DFT results

CuRuCo<sub>4</sub>Ni<sub>4</sub> [P2/m, no. 10]; PBEsol; unit cell volume (Z = 1) 108.6 Å³; volume per atom 10.86 Å³
ordered Cd<sub>0.5</sub>Hg<sub>0.25</sub>Zn<sub>0.25</sub>Te [Pm, no. 6]; PBEsol; unit cell volume 260.7 Å³; number of atoms in the cell 8
Ba2SrSeO6 [Fm-3m]; PET-OMAD-S (machine-learned potential); unit cell volume (40 atoms) 580.5 Å³
Th<sub>2</sub>TiAl<sub>3</sub> [R-3m, no. 166]; revTPSS; unit cell volume (hexagonal axes) 385.0 Å³; number of formula units Z 3